First-principles data

Compound  Symmetry  Theory  Result
trigonal MoBr₆  P3̄1m  r²SCAN+D3(BJ)  unit-cell volume (7 atoms) 202.6 Å³; volume per atom 28.94 Å³
orthorhombic Fe₂SBr₂  Cmc2₁  r²SCAN+rVV10  unit-cell volume 417.4 Å³; number of atoms in the cell 20
cubic Ba₄SeS₃  Pm3̄m  PBE  unit-cell volume 273.1 Å³; number of atoms in the cell 8
monoclinic NiTi₂Te₄  C2/m  PBEsol  unit-cell volume 304.3 Å³; number of atoms in the cell 14; volume per atom 21.74 Å³
hexagonal NbMoN₂  P6̄m2  PET-MAD-S 1.6 (machine-learned potential)  unit-cell volume (Z = 2) 83.96 Å³; volume per atom 10.49 Å³
MgFeAl2Cr2O8  Imm2  r2SCAN  unit-cell volume (Z = 2) 278.6 Å³
hexagonal Sc₃Rh₂Ag₃  P6̄2m  SevenNet-l3i5 (machine-learned potential)  unit-cell volume 151.1 Å³; number of atoms in the cell 8
cubic CaLiScIn  F4̄3m  PBEsol  unit-cell volume (16 atoms) 383.2 Å³
rhombohedral NbWPtAl₃  R3m  PBEsol  unit-cell volume (hexagonal axes) 269.2 Å³; number of atoms in the cell 18
zincblende beryllium oxide  -  PBEsol  unit-cell volume (Z = 4) 54.83 Å³
cubic LiZrRuAs  F4̄3m  r2SCAN  unit-cell volume (16 atoms) 238.7 Å³; volume per atom 14.92 Å³
monoclinic Ca₂Cu₄SeO₃  Cm  SevenNet-l3i5+D3(BJ) (machine-learned potential)  unit-cell volume (20 atoms) 276.4 Å³
triclinic SrHgCl₆  P1̄  r²SCAN+rVV10  unit-cell volume 225.4 Å³; number of formula units Z 1; volume per atom 28.18 Å³
rhombohedral LaYScAlO₆  R3  PET-MAD-S 1.6+D3(BJ) (machine-learned potential)  unit-cell volume (hexagonal axes, Z = 3) 370.1 Å³; volume per atom 12.34 Å³
hexagonal La₂Tl  P6₃/mmc  PBE  unit-cell volume (6 atoms) 198.4 Å³
orthorhombic HfGeSi₂O₈  Cmm2  AM05  unit-cell volume 227.2 Å³; number of atoms in the cell 24
monoclinic Pd₄Ni₄Ge₃Si₅  Pm  r2SCAN  unit-cell volume 221.8 Å³; number of formula units Z 1
orthorhombic V₅Tl  Cmmm  r2SCAN  unit-cell volume (12 atoms) 175.8 Å³; volume per atom 14.65 Å³
hexagonal ZrW₂MoS₈  P6̄m2  PBE+D3(BJ)  unit-cell volume 219.4 Å³; number of formula units Z 1; volume per atom 18.29 Å³
ZnCdO2  P4/mmm  PBEsol  unit-cell volume 45.97 Å³; number of atoms in the cell 4
rhombohedral BaHf₃O₆  R3m  PBE  unit-cell volume (hexagonal axes, 30 atoms) 409.0 Å³
tetragonal Y₂IrGa₈  P4/mmm  r2SCAN  unit-cell volume 203.5 Å³; number of atoms in the cell 11
AuTaSe  Pnma  r²SCAN+rVV10  unit-cell volume (Z = 4) 256.6 Å³; volume per atom 21.38 Å³
CsRbZrCl6  F-43m  SevenNet-0 (machine-learned potential)  unit-cell volume 1196 Å³; number of atoms in the cell 36
Ni2Mn3O8  R-3m  r²SCAN+U  unit-cell volume (hexagonal axes, Z = 3) 394.3 Å³; volume per atom 10.11 Å³
monoclinic NaNiTiO₄  P2₁/m  r2SCAN  unit-cell volume (14 atoms) 164.2 Å³; volume per atom 11.73 Å³
triclinic As₄SO₇  P1̄  SevenNet-0+D3(BJ) (machine-learned potential)  unit-cell volume 403.9 Å³; number of formula units Z 2
pyrite platinum pernitride  -  PBEsol  unit-cell volume (12 atoms) 110.5 Å³
tetragonal BaGdFe₄O₇  I4̄  PBEsol  unit-cell volume (26 atoms) 352.7 Å³
trigonal KMgBiCl₆  P312  PBEsol+D3  unit-cell volume (Z = 1) 253.0 Å³
hexagonal Ta5Si3  P63/mcm  PET-OMAD-S (machine-learned potential)  unit-cell volume 251.9 Å³; number of atoms in the cell 16
orthorhombic WMoN₂  Pmm2  PET-OMAD-S (machine-learned potential)  unit-cell volume 39.99 Å³; number of atoms in the cell 4